r²SCAN+rVV10 run on monolayer MoTe2 on Pt(110) finished: unrelaxed work of separation = 1.75 J/m², spacing = 2.33 Å, work function of the contact = 5.41 eV, change of vacuum level on adding the sheet = -0.966 eV